Computed values

LuNbO4 [P2/c], Mg on Lu's site | r²SCAN with HSE06 band edges (remark: further charges may be stable) | photoluminescence linewidth at 300 K for recombination of a conduction-band electron with the defect in charge state 0 0.71 eV